First-principles data

With r2SCAN, we obtain for Cs₃Na₂Al₃TiF₁₈ (Cm) a density of 3.20 g/cm3, a formation energy with respect to competing phases of 40 meV/atom and a cohesive energy (E_coh) of 4.88 eV/atom.
Calculations on Na₂Ni₂USe₄ (P1̄) with r2SCAN yield a transport spin polarization Pt of 100 %.
With PBEsol, we obtain for Mg₂Sc₂Cu (I4/mmm) a min. optical phonon freq. at Γ (imag. as negative) of 121.4 cm-1.
With r2SCAN+rVV10, we obtain for orthorhombic TiGe₂(010)/hexagonal Li₃As(0001) (remark: this method failed a lab check: work of separation) an interfacial work of separation of 0.70 J/m².
With r2SCAN, we obtain for MgRuP (Pnma) an average interband dielectric loss factor ε″ over the 800–2500 nm band of 18.
With r2SCAN, we obtain for Sr₂Pt₄In₃ (Cmce) an absorption cross section per particle volume (C_abs/V) for a small sphere immersed in water, 400 to 700 nm of 23 μm²/μm³ and an absorption cross section per particle volume (C_abs/V) for a small sphere immersed in water, 700 to 1350 nm of 4.9 μm²/μm³.
With r2SCAN, we obtain for Y₂Pd₃ZnAl₄ (P4̄m2) a ⟨V_Bader⟩(Y) of 16.2 Å3, a ⟨V_Bader⟩(Pd) of 30.3 Å3, a ⟨V_Bader⟩(Zn) of 20.2 Å3 and a ⟨V_Bader⟩(Al) of 10.1 Å3.
With PBEsol, we obtain for Y2C3N6 (C2/m) a strong optical absorption onset E_onset at 10 μm⁻¹ of 3.658 eV, a reflectance at 589 nm of 17.51 %, a 589 nm refractive index of 2.439, an imaginary refractive index (589 nm) of 0.000, a 193 nm refractive index of 1.828 and an imaginary refractive index (193 nm) of 1.533.
Calculations on ordered Sn₀.₂₅Ge₀.₇₅ (R3̄m) ([112̄0] axis strained uniaxially by +2%) with PBEsol yield a min. optical phonon freq. at Γ (imag. as negative) of 36.31 cm-1.
Calculations on BaCu₂F₈ (P1̄) with r2SCAN yield a site-resolved magnetic moment (Cu) of 1.19 μ_B.
With r2SCAN, we obtain for barium thiosilicate (Ba₂SiS₄) (Pnma) a density of 3.85 g/cm3, a formation energy with respect to competing phases of 8 meV/atom and a cohesive energy (E_coh) of 4.83 eV/atom. In the lab, it shows a density of 3.88 g/cm³ (orthorhombic, direct density measurement).
Calculations on C₁₅H₉Br₃N₂O₂ (P1) with r2SCAN+rVV10 shifted to the HSE06 gap yield a lowest photon energy with direct absorption coefficient α_dir ≥ 1 μm⁻¹ of 4.10 eV, a calculated absorption onset relative to the band gap of 0.09 eV, a lowest photon energy with direct absorption coefficient α_dir ≥ 10 μm⁻¹ of 4.34 eV, an absorption coefficient at 589 nm from direct transitions of 0.00 per μm and a limiting efficiency of a 0.5-micrometre-thick solar cell based on the direct absorption spectrum of 0.0 %.
Calculations on Nd₂AlGe₆ (C2/m) with r2SCAN yield a first-neighbor distance r(Ge–Ge) of 2.48 Å, a shortest Al–Ge bond length of 2.54 Å and a shortest Nd–Ge bond length of 3.13 Å.
Calculations on CaPbTi2O6 (Amm2) with r2SCAN yield a modulus of elasticity in shear of 51 GPa and a Young modulus of 130 GPa.
With r2SCAN+U, we obtain for Co₃O₅F (P2/m) a modulus of elasticity in shear of 116 GPa, a Young modulus of 291 GPa, a Poisson's ratio of 0.26, a density of 5.81 g/cm3, a B of 194 GPa and a universal anisotropy of 1.0.
Calculations on SrNb₂O₅ (R3m) with r2SCAN yield a density of 5.85 g/cm3, a formation energy with respect to competing phases of 58 meV/atom, a cohesive energy (E_coh) of 6.58 eV/atom and a DOS(EF) of 0.26 per eV per atom.
With r2SCAN, we obtain for BaSr₂Hf₆N₉ (P3̄1m) a density of 10.25 g/cm3, a formation energy with respect to competing phases of 35 meV/atom, a cohesive energy (E_coh) of 6.54 eV/atom and a DOS(EF) of 0.21 per eV per atom.
With r2SCAN, we obtain for Ba2Au3Zn4In (P-4m2) an ε1 at 633 nm of -11 and an imaginary part of the dielectric function at 633 nm of 18.
Calculations on electrons as charge carriers in BWO (Bi₂WO₆) (Aea2) with r2SCAN + spin-orbit coupling yield a maximum PF/τ at room temperature of 6.6 ×10¹⁰ W/(m K² s), a maximum PF/τ at 600 K of 14 ×10¹⁰ W/(m K² s) and a maximum PF/τ at 900 K of 22 ×10¹⁰ W/(m K² s).
Calculations on Sr₂PdPt (P4/mmm) with r2SCAN yield an orbital-resolved DOS at EF for Sr 4d (eV⁻¹ per Sr atom) of 0.22, an orbital-resolved DOS at EF for Pd 4d (eV⁻¹ per Pd atom) of 0.14 and an orbital-resolved DOS at EF for Pt 5d (eV⁻¹ per Pt atom) of 0.088.
With LDA, we obtain for MoNiAl2 (P4mm) a near-Fermi-level density of states (DOS, window half-width ≈ 0.2 eV) of 0.504 states/eV per atom and an average Fermi velocity of 4.276 10⁵ m/s.
Calculations on CaCoPdGe₂ (I4̄m2) with HSE06 yield a near-Fermi-level density of states (DOS, window half-width ≈ 0.4 eV) of 0.344 states/eV per atom, a near-EF spin polarization of 1.55 % and a maximum local spin moment of 1.871 μ_B.
With r2SCAN, we obtain for BaAu₂Zn₃ (C2/m) a second-order elastic constant C44 of 11.3 GPa, a second-order elastic constant C55 of 24.7 GPa, a second-order elastic constant C66 of 16.5 GPa, a second-order elastic constant C15 of -7.0 GPa, a second-order elastic constant C25 of -1.3 GPa and a second-order elastic constant C35 of 12.1 GPa.
With r2SCAN, we obtain for CoPt8 (I4/mmm) a modulus of elasticity in shear of 87 GPa and a Young modulus of 235 GPa.
Calculations on Ba2Sr4Bi3O2 (I4/mmm) with r2SCAN+rVV10 yield an orbital-resolved DOS at EF for Ba 5d (eV⁻¹ per Ba atom) of 0.22, an orbital-resolved DOS at EF for Sr 4d (eV⁻¹ per Sr atom) of 0.16, an orbital-resolved DOS at EF for Bi 6s (eV⁻¹ per Bi atom) of 0.002, an orbital-resolved DOS at EF for Bi 6p (eV⁻¹ per Bi atom) of 1.31 and an orbital-resolved DOS at EF for O 2p (eV⁻¹ per O atom) of 0.074.
Calculations on BeZnPb₂Sb₂As₂ (P1) with r2SCAN yield a mean atomic volume of 27.9 Å³/atom.
Calculations on CuMnTeO₅F (Pna2₁) with HSE06 yield a calculated min. direct gap of 2.58 eV, a density of 5.68 g/cm3 and a formation energy with respect to competing phases of 7 meV/atom.
With r2SCAN, we obtain for ordered Mg₀.₂₅Zn₀.₇₅O (Cm) (remark: signs depend on the cell's orientation) an electronic contribution to the Pockels coefficient r51 of -1.70 pm/V, an electronic contribution to the Pockels coefficient r13 of -1.69 pm/V, an electronic contribution to the Pockels coefficient r11 of -1.29 pm/V, an electronic contribution to the Pockels coefficient r21 of 1.14 pm/V, an electronic contribution to the Pockels coefficient r33 of 1.30 pm/V and an electronic contribution to the Pockels coefficient r62 of 1.14 pm/V.
With r2SCAN+rVV10 with HSE06 band edges, we obtain for O on P's site in fibrous red P (P-1) (site 2i at 0.04 0.1 0.35, in the growth that favours it most) a ΔHf (EF = E_VBM + Eg/2) of 1.80 eV.
With r2SCAN+U, we obtain for Ac3Al2VO9 (P-3m1) an energy separation to the next valence band of the same spin of 0.03 eV.
With r2SCAN, we obtain for ZrTiSnC (P6₃mc) a plasma frequency of 4.65 eV, a Fermi velocity vF (rms) of 5.83 ×10⁵ m/s, a λ × ρ0 of 14.2 ×10⁻¹⁶ Ω m², a minimum plasma frequency of 3.22 eV, a maximum plasma frequency of 5.21 eV and a ρ × λ (best axis) of 11.4 ×10⁻¹⁶ Ω m².
Calculations on Sr₆Y₂Al₄O₁₅ (C2) (300 K) with r2SCAN yield a lattice contribution to the thermal conductivity of 1.1 W/mK, a phonon thermal conductivity of the isotopically pure crystal of 1.1 W/mK, a lattice thermal conductivity at a crystallite size of 100 nm of 1.1 W/mK, a lattice thermal diffusivity of 0.50 mm²/s and an isochoric heat capacity Cv of 2.25 MJ/(m³ K).